| Crystal | Space group | Method | Result |
|---|---|---|---|
| LaPt2Cu | R-3m | DFT-r2SCAN | reflectance (450 nm) 50 %; reflectance (550 nm) 59 %; reflectance (633 nm) 52 %; reflectance (650 nm) 50 % |
| Ti3Ru4Ga | R-3m | DFT-r2SCAN | permittivity at 633 nm (ε1) 29; permittivity at 633 nm (ε2) 35 |